Simulation summary

## gadolinium nickel phosphide (GdNiP) (P6<sub>3</sub>/mmc, hexagonal)
DFT (r2SCAN) results
magnetization: 1.64 T
electron spin polarisation at ε<sub>F</sub>: 39 %

## Y5Mg4In (P4/mmm)
DFT (r2SCAN) results
single-crystal elastic constant C11: 66.6 GPa
single-crystal elastic constant C12: 37.1 GPa
single-crystal elastic constant C13: 38.2 GPa
single-crystal elastic constant C33: 66.5 GPa
single-crystal elastic constant C44: 50.3 GPa
single-crystal elastic constant C66: 48.1 GPa